Computed values

[DFT (PBEsol)] Sr2CaGeTe4 (P2/m): unit-cell volume = 259.1 Å³, number of atoms in the cell = 8
[PET-MAD-S 1.6 (machine-learned potential)] Rb₃TeF (Pm-3m, no. 221): volume of the unit cell (5 atoms) = 167.1 Å³